* In2HgCu2S5 (#8): GGA-PBEsol unit-cell volume 432.4 Å³, number of formula units Z 2
* Al3GaLa3 (#12): r²SCAN unit-cell volume (Z = 4) 751.0 Å³
* Sb (I41/amd): PET-OMat-S (machine-learned potential) unit-cell volume (4 atoms) 117.9 Å³, volume per atom 29.47 Å³
* MnF3 (manganic fluoride) (#149): r2SCAN+U unit-cell volume (8 atoms) 119.1 Å³
* GaAlPd5Cd (#107): GGA-PBEsol unit-cell volume (Z = 2) 236.7 Å³, volume per atom 14.79 Å³
* FePd (iron palladium) (#12): PET-OMat-S (machine-learned potential) unit-cell volume 111.0 Å³, number of formula units Z 4, volume per atom 13.88 Å³
* cubic ZnIn2S4 (Fd-3m): r2SCANh unit-cell volume (56 atoms) 1198 Å³, volume per atom 21.40 Å³
* Bi4Pt2Rb3Cs (#38): HSE unit-cell volume 788.7 Å³, number of formula units Z 2, volume per atom 39.44 Å³
* Rh2Sm3 (#148): r²SCAN unit-cell volume (hexagonal axes, Z = 9) 1098 Å³
* Be (beryllium) (#194): r²SCAN unit-cell volume (2 atoms) 15.80 Å³
* N2H8HgCl4 (#64): HSE06+D3 unit-cell volume 904.2 Å³, number of atoms in the cell 60
* FeLaSi (#129): PET-MAD-S 1.6 (machine-learned potential) unit-cell volume 123.6 Å³, number of formula units Z 2